{"formula": "Rh3H8", "sg": "Pm-3m", "xc": "DFT-r2SCAN", "400–700 nm absorption cross section per volume of a sphere in water in the small-particle limit [μm²/μm³]": 28, "700–1350 nm absorption cross section per volume of a sphere in water in the small-particle limit [μm²/μm³]": 5.4}
{"formula": "MoPt2Ge2Si", "sg": "Pmc2_1", "xc": "DFT-r2SCAN", "400–700 nm absorption cross section per volume of a sphere in water in the small-particle limit [μm²/μm³]": 9.0, "700–1350 nm absorption cross section per volume of a sphere in water in the small-particle limit [μm²/μm³]": 3.7}
{"formula": "Cu11P3", "sg": "Amm2", "xc": "DFT-r2SCAN", "400–700 nm absorption cross section per volume of a sphere in water in the small-particle limit [μm²/μm³]": 15, "700–1350 nm absorption cross section per volume of a sphere in water in the small-particle limit [μm²/μm³]": 4.4}
{"formula": "CrAlB", "sg": "Cmcm", "xc": "DFT-r2SCAN", "400–700 nm absorption cross section per volume of a sphere in water in the small-particle limit [μm²/μm³]": 7.9, "700–1350 nm absorption cross section per volume of a sphere in water in the small-particle limit [μm²/μm³]": 2.4}
{"formula": "HfTi2Se6", "sg": "P-31m", "xc": "r2SCAN+rVV10", "400–700 nm absorption cross section per volume of a sphere in water in the small-particle limit [μm²/μm³]": 15, "700–1350 nm absorption cross section per volume of a sphere in water in the small-particle limit [μm²/μm³]": 3.7}
{"formula": "FeCo4", "sg": "R-3m", "xc": "DFT-r2SCAN", "400–700 nm absorption cross section per volume of a sphere in water in the small-particle limit [μm²/μm³]": 15, "700–1350 nm absorption cross section per volume of a sphere in water in the small-particle limit [μm²/μm³]": 4.9}
{"formula": "Pd8Zn2Bi", "sg": "C2/m", "xc": "DFT-r2SCAN", "400–700 nm absorption cross section per volume of a sphere in water in the small-particle limit [μm²/μm³]": 19, "700–1350 nm absorption cross section per volume of a sphere in water in the small-particle limit [μm²/μm³]": 4.6}
{"formula": "Zr2Ti2N3", "sg": "C2/m", "xc": "DFT-r2SCAN", "400–700 nm absorption cross section per volume of a sphere in water in the small-particle limit [μm²/μm³]": 16, "700–1350 nm absorption cross section per volume of a sphere in water in the small-particle limit [μm²/μm³]": 6.3}
{"formula": "YNi2Zn9", "sg": "I4_1/amd", "xc": "DFT-r2SCAN", "400–700 nm absorption cross section per volume of a sphere in water in the small-particle limit [μm²/μm³]": 14, "700–1350 nm absorption cross section per volume of a sphere in water in the small-particle limit [μm²/μm³]": 4.8}
{"formula": "Fe2CrAl", "sg": "P4mm", "xc": "DFT-r2SCAN", "400–700 nm absorption cross section per volume of a sphere in water in the small-particle limit [μm²/μm³]": 14, "700–1350 nm absorption cross section per volume of a sphere in water in the small-particle limit [μm²/μm³]": 3.9}
{"formula": "SrLaPt8B2", "sg": "P6/mmm", "xc": "DFT-r2SCAN", "400–700 nm absorption cross section per volume of a sphere in water in the small-particle limit [μm²/μm³]": 14, "700–1350 nm absorption cross section per volume of a sphere in water in the small-particle limit [μm²/μm³]": 3.9}
{"formula": "Ba2MgPt4Sn3", "sg": "P-4m2", "xc": "DFT-r2SCAN", "400–700 nm absorption cross section per volume of a sphere in water in the small-particle limit [μm²/μm³]": 27, "700–1350 nm absorption cross section per volume of a sphere in water in the small-particle limit [μm²/μm³]": 7.2}
{"formula": "La2RuPt3Ga4", "sg": "P-4m2", "xc": "DFT-r2SCAN", "400–700 nm absorption cross section per volume of a sphere in water in the small-particle limit [μm²/μm³]": 19, "700–1350 nm absorption cross section per volume of a sphere in water in the small-particle limit [μm²/μm³]": 5.4}
{"formula": "LaNiAl5", "sg": "P4/mmm", "xc": "DFT-r2SCAN", "400–700 nm absorption cross section per volume of a sphere in water in the small-particle limit [μm²/μm³]": 11, "700–1350 nm absorption cross section per volume of a sphere in water in the small-particle limit [μm²/μm³]": 5.5}
{"formula": "Sr2AgAu3Ge4", "sg": "P-4m2", "xc": "DFT-r2SCAN", "400–700 nm absorption cross section per volume of a sphere in water in the small-particle limit [μm²/μm³]": 25, "700–1350 nm absorption cross section per volume of a sphere in water in the small-particle limit [μm²/μm³]": 5.7}
{"formula": "Sr3Al2Si4", "sg": "C2/m", "xc": "DFT-r2SCAN", "400–700 nm absorption cross section per volume of a sphere in water in the small-particle limit [μm²/μm³]": 9.0, "700–1350 nm absorption cross section per volume of a sphere in water in the small-particle limit [μm²/μm³]": 2.5}
{"formula": "Ca2NiPtP2", "sg": "Pmc2_1", "xc": "DFT-r2SCAN", "400–700 nm absorption cross section per volume of a sphere in water in the small-particle limit [μm²/μm³]": 14, "700–1350 nm absorption cross section per volume of a sphere in water in the small-particle limit [μm²/μm³]": 2.3}
{"formula": "Li7In2", "sg": "P-3m1", "xc": "DFT-r2SCAN", "400–700 nm absorption cross section per volume of a sphere in water in the small-particle limit [μm²/μm³]": 40, "700–1350 nm absorption cross section per volume of a sphere in water in the small-particle limit [μm²/μm³]": 3.5}
{"formula": "ZrIr4Zn2Ge", "sg": "P4/mmm", "xc": "DFT-r2SCAN", "400–700 nm absorption cross section per volume of a sphere in water in the small-particle limit [μm²/μm³]": 11, "700–1350 nm absorption cross section per volume of a sphere in water in the small-particle limit [μm²/μm³]": 4.9}
{"formula": "Fe2IrAl", "sg": "F-43m", "xc": "DFT-r2SCAN", "400–700 nm absorption cross section per volume of a sphere in water in the small-particle limit [μm²/μm³]": 14, "700–1350 nm absorption cross section per volume of a sphere in water in the small-particle limit [μm²/μm³]": 5.5}
{"formula": "Ba2NiRhIn6", "sg": "R-3m", "xc": "DFT-r2SCAN", "400–700 nm absorption cross section per volume of a sphere in water in the small-particle limit [μm²/μm³]": 15, "700–1350 nm absorption cross section per volume of a sphere in water in the small-particle limit [μm²/μm³]": 3.8}
{"formula": "Y4GeBi2Se", "sg": "P2/m", "xc": "r2SCAN+rVV10", "400–700 nm absorption cross section per volume of a sphere in water in the small-particle limit [μm²/μm³]": 13, "700–1350 nm absorption cross section per volume of a sphere in water in the small-particle limit [μm²/μm³]": 6.2}
{"formula": "Hf3Pd4P3", "sg": "Pnma", "xc": "DFT-r2SCAN", "400–700 nm absorption cross section per volume of a sphere in water in the small-particle limit [μm²/μm³]": 11, "700–1350 nm absorption cross section per volume of a sphere in water in the small-particle limit [μm²/μm³]": 4.1}
{"formula": "Nb3Rh4Zn", "sg": "Pmma", "xc": "DFT-r2SCAN", "400–700 nm absorption cross section per volume of a sphere in water in the small-particle limit [μm²/μm³]": 10, "700–1350 nm absorption cross section per volume of a sphere in water in the small-particle limit [μm²/μm³]": 3.5}
{"formula": "CeLu3Ru3", "sg": "R3m", "xc": "DFT-r2SCAN", "400–700 nm absorption cross section per volume of a sphere in water in the small-particle limit [μm²/μm³]": 12, "700–1350 nm absorption cross section per volume of a sphere in water in the small-particle limit [μm²/μm³]": 4.2}
{"formula": "Y3Ga4Si2", "sg": "C2/m", "xc": "DFT-r2SCAN", "400–700 nm absorption cross section per volume of a sphere in water in the small-particle limit [μm²/μm³]": 14, "700–1350 nm absorption cross section per volume of a sphere in water in the small-particle limit [μm²/μm³]": 3.7}
{"formula": "Mg6Ag5In", "sg": "Immm", "xc": "DFT-r2SCAN", "400–700 nm absorption cross section per volume of a sphere in water in the small-particle limit [μm²/μm³]": 9.0, "700–1350 nm absorption cross section per volume of a sphere in water in the small-particle limit [μm²/μm³]": 3.1}
{"formula": "Zr2TaCu6", "sg": "P6/mmm", "xc": "DFT-r2SCAN", "400–700 nm absorption cross section per volume of a sphere in water in the small-particle limit [μm²/μm³]": 12, "700–1350 nm absorption cross section per volume of a sphere in water in the small-particle limit [μm²/μm³]": 4.1}
{"formula": "Mg2Ag5Ga", "sg": "Pbam", "xc": "DFT-r2SCAN", "400–700 nm absorption cross section per volume of a sphere in water in the small-particle limit [μm²/μm³]": 16, "700–1350 nm absorption cross section per volume of a sphere in water in the small-particle limit [μm²/μm³]": 2.4}
{"formula": "Ni4Cu3Sn", "sg": "Pmma", "xc": "DFT-r2SCAN", "400–700 nm absorption cross section per volume of a sphere in water in the small-particle limit [μm²/μm³]": 21, "700–1350 nm absorption cross section per volume of a sphere in water in the small-particle limit [μm²/μm³]": 4.6}
{"formula": "Hf2CuIn", "sg": "I4/mmm", "xc": "DFT-r2SCAN", "400–700 nm absorption cross section per volume of a sphere in water in the small-particle limit [μm²/μm³]": 15, "700–1350 nm absorption cross section per volume of a sphere in water in the small-particle limit [μm²/μm³]": 5.9}
{"formula": "MgZr5Ir6", "sg": "Immm", "xc": "DFT-r2SCAN", "400–700 nm absorption cross section per volume of a sphere in water in the small-particle limit [μm²/μm³]": 13, "700–1350 nm absorption cross section per volume of a sphere in water in the small-particle limit [μm²/μm³]": 4.8}